## V2CrPt8 [No. 12]
r2SCAN meta-GGA results
magnetic moment: 0.00 Bohr magnetons per atom